{"compound": "PdPt2Fe3", "space_group": "P4/mmm, #123", "method": "optPBE-vdW", "remark": "another spin order may be lower", "magnetic moment [μB/formula unit]": 9.82}
{"compound": "C54-TiSi2", "method": "r2SCAN", "magnetic moment [μB/formula unit]": 0.00}